First-principles data

formula & symmetry & theory & result \\
\hline
TiNiGeSi & Pmn21 & SevenNet-0 (machine-learned potential) & cell volume V (8 atoms) 113.2 Å³; volume per atom 14.15 Å³ \\
Pd$_2$Al & P6$_3$/mmc, no. 194 & r²SCAN & cell volume V 86.96 Å³; number of atoms in the cell 6 \\
Bi$_5$AsSe$_3$Te$_3$ & P3m1, no. 156 & LDA & cell volume V (Z = 1) 351.1 Å³; volume per atom 29.26 Å³ \\
wurtzite InP & P63mc & GGA-PBE & cell volume V (Z = 2) 105.5 Å³ \\
C$_6$H$_{10}$Cl$_4$N$_4$Pt & P$\bar{1}$, no. 2 & rVV10 & cell volume V 310.3 Å³; number of atoms in the cell 25 \\
Si$_3$Ge$_5$ & P$\bar{4}$3m, no. 215 & rSCAN & cell volume V 173.9 Å³; number of formula units Z 1 \\
Ac$_4$O$_4$Br$_3$Cl & I4mm, no. 107 & MACE-MPA-0 (machine-learned potential) & cell volume V 551.9 Å³; number of atoms in the cell 24 \\
FrMgSb & Pnma, no. 62 & r²SCAN & cell volume V 545.6 Å³; number of formula units Z 4 \\
Nb$_2$MoIn$_9$ & Fmmm, no. 69 & r²SCAN & cell volume V (48 atoms) 987.0 Å³ \\
V$_2$Si$_2$O$_7$ & P$\bar{1}$, no. 2 & r2SCAN+U & cell volume V (Z = 1) 118.8 Å³ \\
Hf$_4$Ta$_3$MoGe$_4$ & Pm, no. 6 & MACE-MPA-0 (machine-learned potential) & cell volume V 213.4 Å³; number of atoms in the cell 12 \\
BaSrTiGeO$_6$ & F$\bar{4}$3m, no. 216 & r²SCAN & cell volume V (Z = 4) 476.0 Å³ \\